Y2VZnN in P4/mmm; DFT (r2SCAN); states at the Fermi level per eV per atom of its element (Y 4d): 0.41; states at the Fermi level per eV per atom of its element (V 3d): 0.33; states at the Fermi level per eV per atom of its element (Zn 3d): 0.011; states at the Fermi level per eV per atom of its element (N 2p): 0.023
Ca6Sn2NSe in Fm-3m; r2SCAN+rVV10; states at the Fermi level per eV per atom of its element (Ca 3d): 0.34; states at the Fermi level per eV per atom of its element (Sn 5s): 0.007; states at the Fermi level per eV per atom of its element (Sn 5p): 1.73; states at the Fermi level per eV per atom of its element (N 2p): 0.053; states at the Fermi level per eV per atom of its element (Se 4p): 0.053
LaYPdAg in Amm2; DFT (r2SCAN); states at the Fermi level per eV per atom of its element (La 5d): 1.00; states at the Fermi level per eV per atom of its element (La 4f): 0.10; states at the Fermi level per eV per atom of its element (Y 4d): 0.83; states at the Fermi level per eV per atom of its element (Pd 4d): 0.11; states at the Fermi level per eV per atom of its element (Ag 4d): 0.044
Co7Ir in Fm-3m; DFT (r2SCAN); states at the Fermi level per eV per atom of its element (Co 3d): 0.59; states at the Fermi level per eV per atom of its element (Ir 5d): 0.49
Sr5In4Bi5 in P4nc; r2SCAN+rVV10; states at the Fermi level per eV per atom of its element (Sr 4d): 0.31; states at the Fermi level per eV per atom of its element (In 5s): 0.082; states at the Fermi level per eV per atom of its element (In 5p): 0.22; states at the Fermi level per eV per atom of its element (Bi 6s): 0.014; states at the Fermi level per eV per atom of its element (Bi 6p): 1.14
Fe3Pd12Pt in P4/mmm; DFT (r2SCAN); states at the Fermi level per eV per atom of its element (Fe 3d): 0.46; states at the Fermi level per eV per atom of its element (Pd 4d): 0.67; states at the Fermi level per eV per atom of its element (Pt 5d): 0.95
Ba12Pd5Au in C2/m; r2SCAN+rVV10; states at the Fermi level per eV per atom of its element (Ba 5d): 0.59; states at the Fermi level per eV per atom of its element (Pd 4d): 0.032; states at the Fermi level per eV per atom of its element (Au 5d): 0.013
Sr2Ga3Si2 in C2/m; DFT (r2SCAN); states at the Fermi level per eV per atom of its element (Sr 4d): 0.37; states at the Fermi level per eV per atom of its element (Ga 4s): 0.061; states at the Fermi level per eV per atom of its element (Ga 4p): 0.29; states at the Fermi level per eV per atom of its element (Si 3p): 0.22
ErCoSn in Pnma; DFT (r2SCAN); states at the Fermi level per eV per atom of its element (Er 5d): 0.54; states at the Fermi level per eV per atom of its element (Co 3d): 0.74; states at the Fermi level per eV per atom of its element (Sn 5s): 0.011; states at the Fermi level per eV per atom of its element (Sn 5p): 0.19
Cu4AgAu3 in I4/mmm; DFT (r2SCAN); states at the Fermi level per eV per atom of its element (Cu 3d): 0.095; states at the Fermi level per eV per atom of its element (Ag 4d): 0.053; states at the Fermi level per eV per atom of its element (Au 5d): 0.091
La2RhZn3Ge4 in P-4m2; DFT (r2SCAN); states at the Fermi level per eV per atom of its element (La 5d): 0.62; states at the Fermi level per eV per atom of its element (La 4f): 0.13; states at the Fermi level per eV per atom of its element (Rh 4d): 0.82; states at the Fermi level per eV per atom of its element (Zn 3d): 0.016; states at the Fermi level per eV per atom of its element (Ge 4s): 0.047; states at the Fermi level per eV per atom of its element (Ge 4p): 0.37
Ti2CuAl in P4/mmm; DFT (r2SCAN); states at the Fermi level per eV per atom of its element (Ti 3d): 0.83; states at the Fermi level per eV per atom of its element (Cu 3d): 0.13; states at the Fermi level per eV per atom of its element (Al 3p): 0.14
Mn6CoRu in Cmmm; DFT (r2SCAN); states at the Fermi level per eV per atom of its element (Mn 3d): 0.28; states at the Fermi level per eV per atom of its element (Co 3d): 0.12; states at the Fermi level per eV per atom of its element (Ru 4d): 0.19
Fe5B2 in Cmmm; DFT (r2SCAN); states at the Fermi level per eV per atom of its element (Fe 3d): 0.36; states at the Fermi level per eV per atom of its element (B 2p): 0.17
hollandite-type KCr4O8; r2SCAN+U; states at the Fermi level per eV per atom of its element (Cr 3d): 0.36; states at the Fermi level per eV per atom of its element (O 2p): 0.16
Ta2MoAu in P4/mmm; DFT (r2SCAN); states at the Fermi level per eV per atom of its element (Ta 5d): 0.90; states at the Fermi level per eV per atom of its element (Mo 4d): 0.33; states at the Fermi level per eV per atom of its element (Au 5d): 0.20
HfPt6Sn in P4/mmm; DFT (r2SCAN); states at the Fermi level per eV per atom of its element (Hf 5d): 0.023; states at the Fermi level per eV per atom of its element (Pt 5d): 0.27; states at the Fermi level per eV per atom of its element (Sn 5s): 0.003; states at the Fermi level per eV per atom of its element (Sn 5p): 0.096
ZrPdZnIn in F-43m; DFT (r2SCAN); states at the Fermi level per eV per atom of its element (Zr 4d): 0.69; states at the Fermi level per eV per atom of its element (Pd 4d): 0.18; states at the Fermi level per eV per atom of its element (Zn 3d): 0.007; states at the Fermi level per eV per atom of its element (In 5s): 0.022; states at the Fermi level per eV per atom of its element (In 5p): 0.21
La3C2Br3 in C2221; r2SCAN+rVV10; states at the Fermi level per eV per atom of its element (La 5d): 0.22; states at the Fermi level per eV per atom of its element (La 4f): 0.041; states at the Fermi level per eV per atom of its element (C 2p): 0.048; states at the Fermi level per eV per atom of its element (Br 4p): 0.009
Ca6ScS8 in Fm-3m; DFT (r2SCAN); states at the Fermi level per eV per atom of its element (Ca 3d): 0.060; states at the Fermi level per eV per atom of its element (Sc 3d): 0.026; states at the Fermi level per eV per atom of its element (S 3p): 0.91
Y3Ir2Si in Pnma; DFT (r2SCAN); states at the Fermi level per eV per atom of its element (Y 4d): 0.74; states at the Fermi level per eV per atom of its element (Ir 5d): 0.35; states at the Fermi level per eV per atom of its element (Si 3p): 0.50
CeRh2B2C in I4/mmm; DFT (r2SCAN); states at the Fermi level per eV per atom of its element (Ce 5d): 0.28; states at the Fermi level per eV per atom of its element (Ce 4f): 1.23; states at the Fermi level per eV per atom of its element (Rh 4d): 0.11; states at the Fermi level per eV per atom of its element (B 2p): 0.078; states at the Fermi level per eV per atom of its element (C 2p): 0.043
Sc2Ni3IrSn4 in P-4m2; DFT (r2SCAN); states at the Fermi level per eV per atom of its element (Sc 3d): 0.89; states at the Fermi level per eV per atom of its element (Ni 3d): 0.37; states at the Fermi level per eV per atom of its element (Ir 5d): 0.56; states at the Fermi level per eV per atom of its element (Sn 5s): 0.026; states at the Fermi level per eV per atom of its element (Sn 5p): 0.28
V2Pd6Zn in Fmmm; DFT (r2SCAN); states at the Fermi level per eV per atom of its element (V 3d): 1.46; states at the Fermi level per eV per atom of its element (Pd 4d): 0.33; states at the Fermi level per eV per atom of its element (Zn 3d): 0.014